Computed values

crystal & space group & theory & remark & result \\
\hline
double perovskite Sr$_{2}$TbRuO$_{6}$ & - & DFT-r2SCAN & 4f levels left out & theoretical least direct gap 1.29 eV \\
HPO$_{3}$ & P2$_{1}$/c, #14 & DFT-HSE06 & - & theoretical least direct gap 7.50 eV; theoretical band gap with spin-orbit coupling 7.45 eV \\
ZnAl4As4Se & R3m & DFT-HSE06 & - & theoretical least direct gap 2.48 eV; theoretical band gap with spin-orbit coupling 2.03 eV \\
NaZnVF6 & P-31c & DFT-HSE06 & - & theoretical least direct gap 3.72 eV \\
Na$_{2}$Sb$_{5}$O$_{3}$(SCN)$_{2}$F$_{9}$ & P$\bar{1}$, #2 & DFT-HSE06 & - & theoretical least direct gap 4.13 eV; theoretical band gap with spin-orbit coupling 4.01 eV; theoretical least direct gap with spin-orbit coupling 4.08 eV \\
Ba$_{2}$PtHfO$_{6}$ & Fm$\bar{3}$m, #225 & GW (G₀W₀@r2SCAN) & - & theoretical least direct gap 3.74 eV; quasiparticle weight at valence top 0.77; quasiparticle weight at conduction bottom 0.79; theoretical band gap with spin-orbit coupling 3.64 eV; theoretical least direct gap with spin-orbit coupling 3.66 eV \\
Sr$_{3}$SnI$_{2}$ & C2/m, #12 & r2SCAN+rVV10 & - & theoretical least direct gap 0.63 eV \\
LaThN$_{2}$I & P2$_{1}$/m, #11 & DFT-HSE06 & - & theoretical least direct gap 3.19 eV; theoretical band gap with spin-orbit coupling 2.87 eV; theoretical least direct gap with spin-orbit coupling 3.14 eV \\
La$_{3}$CuAl$_{2}$O$_{9}$ & P$\bar{3}$m1, #164 & DFT-HSE06 & - & theoretical least direct gap 2.65 eV \\
Fe$_{3}$IBr$_{7}$ & P1, #1 & DFT-HSE06 & - & theoretical least direct gap 1.77 eV; theoretical band gap with spin-orbit coupling 1.71 eV \\
BaBiAuTe$_{3}$ & P2$_{1}$/m, #11 & DFT-HSE06 & - & theoretical least direct gap 1.04 eV; theoretical band gap with spin-orbit coupling 0.24 eV; theoretical least direct gap with spin-orbit coupling 0.31 eV \\
NaLi$_{2}$TlI$_{4}$ & I$\bar{4}$2m, #121 & DFT-HSE06 & - & theoretical least direct gap 4.19 eV; theoretical band gap with spin-orbit coupling 3.43 eV; theoretical least direct gap with spin-orbit coupling 3.78 eV \\